{"compound": "Cr2AgTbO8", "space_group": "#119", "method": "HSE06 hybrid DFT", "remark": "4f levels left out", "calculated electronic band gap [eV]": 2.4}
{"compound": "Ag4Zn4Sn3O12", "space_group": "R3m", "method": "HSE06 hybrid DFT", "calculated electronic band gap [eV]": 1.0}
{"compound": "VS3", "space_group": "#11", "method": "GW (G0W0 from r2SCAN)", "calculated electronic band gap [eV]": 0.8}
{"compound": "cesium dodecachlorododecaborate", "space_group": "#148", "method": "HSE06 hybrid DFT", "calculated electronic band gap [eV]": 4.4}
{"compound": "InAlSiS", "space_group": "#9", "method": "MS2", "calculated electronic band gap [eV]": 1.6}
{"compound": "Zn2PtHf", "space_group": "#63", "method": "r2SCAN meta-GGA", "calculated electronic band gap [eV]": 0.0}
{"compound": "Al5Ru6Si", "space_group": "#65", "method": "r2SCAN meta-GGA", "calculated electronic band gap [eV]": 0.0}
{"compound": "CaBiBF10", "space_group": "#14", "method": "HSE06 hybrid DFT", "calculated electronic band gap [eV]": 5.1}